Calculated properties

Sm3MnGaS7 in P63, (10-10) surface, ending in half a plane of Mn over 2 S | r2SCAN (remark: 4f levels left out) | bulk CBM minus lowest unoccupied surface-state energy 0.14 eV | direction-averaged surface stress (tensile positive) -0.2 N/m
MnBaAsF in P4/nmm, (112) slab, BaAs termination above Mn2F2 | r2SCAN | bulk CBM minus lowest unoccupied surface-state energy 0.15 eV | direction-averaged surface stress (tensile positive) 0.0 N/m
SrPdWO6 in P312, (11-22) surface, ending in half a plane of O over O, half a plane of O and SrPdW | r2SCAN | bulk CBM minus lowest unoccupied surface-state energy 1.12 eV | direction-averaged surface stress (tensile positive) 0.4 N/m